Calculated properties

At the DFT (LDA) level, HfBa2GeO6 in P4/mmm, no. 123 shows a unit cell volume of 129.6 Å³, a number of formula units Z of 1 and a volume per atom of 12.96 Å³.
According to PET-OMat-S (machine-learned potential), PbRuYSi in P21/m, no. 11 has a volume of the conventional unit cell (8 atoms) of 170.4 Å³.
At the DFT-PBEsol level, CaMg7O8 in Fm-3m shows a unit cell volume of 635.5 Å³ and a number of atoms in the cell of 64.
According to GFN1-xTB (tight binding), Ga5P4Sb in Imm2, no. 44 has a cell volume V (20 atoms) of 471.9 Å³.
According to SevenNet-l3i5 (machine-learned potential), Co5Pd in P-6m2, no. 187 has a unit cell volume of 70.87 Å³, a number of formula units Z of 1 and a volume per atom of 11.81 Å³.
At the DFT-PBEsol level, Nb4Ta2O15 in Cm, no. 8 shows a volume of the unit cell of 534.6 Å³ and a number of atoms in the cell of 42.
According to DFT-PBEsol, Pb2CaO5 in P-1, no. 2 has a conventional cell volume (16 atoms) of 234.8 Å³.
According to DFT (r2SCAN), Chevrel-phase Mo6AgS8 has a unit cell volume (hexagonal axes, 45 atoms) of 823.0 Å³ and a volume per atom of 18.29 Å³.
According to DFT-PBE, rock-salt RbH has a conventional cell volume (Z = 4) of 209.3 Å³.
At the PET-MAD-S 1.6 (machine-learned potential) level, ZnBeGe2As2P2 in C2, no. 5 shows a unit cell volume of 319.4 Å³ and a number of atoms in the cell of 16.
At the HSE06+D3 level, LiCu3I4 in Pnma shows a conventional cell volume (32 atoms) of 868.2 Å³ and a volume per atom of 27.13 Å³.
At the DFT (r2SCAN) level, Zn2CaAsP in P3m1, no. 156 shows a cell volume of 99.50 Å³ and a number of atoms in the cell of 5.
According to r2SCAN+rVV10, 3R beta-In2Se3 has a unit-cell volume (hexagonal axes, Z = 3) of 381.4 Å³.
According to AM05, Pb3S2Se in P-3m1, no. 164 has a cell volume V (Z = 1) of 164.0 Å³.
At the DFT-PBEsol level, MnLa2C2 in I4/mmm shows a cell volume V (Z = 2) of 184.9 Å³ and a volume per atom of 18.49 Å³.
According to PBE+D4, GaBNAs in P-6m2, no. 187 has a cell volume V (Z = 1) of 62.07 Å³.